Compound & Space group & System & Theory & Result \\
\hline
CaLaRh₂N₂ (calcium lanthanum rhodium nitride) & No. 115 & (100) face, top layer CaLaN, then Rh₂N and, on the other side, top layer Rh₂N, then CaLaN & r²SCAN & average surface energy 1.74 J m-2; mean direction-averaged surface stress (tensile positive) 1.5 N/m \\
P-3m1 BaMg2Bi2(0001) on F-43m AlP(111)A & - & - & r2SCAN+rVV10 & work of separation W_sep 1.05 J m-2; d_min (film–substrate) 2.46 Å; interfacial dipole energy -0.14 eV \\
La-Rh compound La₂Rh & No. 225 & - & r²SCAN & minimum optical phonon frequency ω_min at the Γ point (imaginary modes negative) 75.90 cm-1 \\
K2CrBr4 & P4/mmm & - & r2SCAN+SOC & magnetocrystalline anisotropy coefficient 0.24 MJ/m³; magnetic anisotropy ΔE 0.35 meV per magnetic atom \\